Calculated properties

[r²SCAN] Ge2 Pt1 (Pnnm) (remark: without LO-TO splitting): highest zone-center phonon frequency = 253 cm-1
[SevenNet-l3i5 (machine-learned potential)] NbTaMo4 (Cmm2) (remark: without LO-TO splitting): highest zone-center phonon frequency = 223 cm-1
[r2SCAN+U] Ba3 Mo2 O7 (I4/mmm) (remark: without LO-TO splitting): highest zone-center phonon frequency = 622 cm-1
[GGA-PBEsol] MgV2S6 (C2/m) (remark: without LO-TO splitting): highest zone-center phonon frequency = 536 cm-1
[r2SCAN+D3(BJ)] CaGeO3 perovskite (Pnma), ε_[001] = +0.5%, uniaxial (remark: without LO-TO splitting): highest zone-center phonon frequency = 805 cm-1
[r²SCAN] B2 Ge1 O6 Sr1 (R-3) (remark: without LO-TO splitting): highest zone-center phonon frequency = 1245 cm-1
[MACE-MPA-0 (machine-learned potential)] Rh5 Ti1 (Cmmm) (remark: without LO-TO splitting): highest zone-center phonon frequency = 210 cm-1
[GGA-PBEsol] K2NiF4-type Ba2SnO4, sheared by +4.5% between the [001] and [100] axes (remark: without LO-TO splitting): highest zone-center phonon frequency = 601 cm-1
[r2SCAN+rVV10] Cu2 K1 Se4 Ta1 (Ama2) (remark: without LO-TO splitting): highest zone-center phonon frequency = 293 cm-1
[r²SCAN] As1 Ga2 P1 (P3m1), sheared by +3.38% between the [11-20] and [1-100] axes (remark: without LO-TO splitting): highest zone-center phonon frequency = 380 cm-1
[GGA-PBEsol] Ca2NCl (R-3m), +4.5% shear strain between [1-100] and [11-20] (remark: without LO-TO splitting): highest zone-center phonon frequency = 438 cm-1
[r2SCAN+rVV10] Bi1 In2 Sb1 Te4 (P2/m) (remark: without LO-TO splitting): highest zone-center phonon frequency = 117 cm-1